Calculated properties

SrAgAl2 (R3m, No. 160) | r²SCAN | volume per atom: 24.9 Å³ per atom
ScTaN2 (P63/mmc, No. 194) | r²SCAN | Bader volume averaged over Sc sites: 8.3 Å^3 | Bader volume averaged over Ta sites: 11.8 Å^3 | Bader volume averaged over N sites: 11.4 Å^3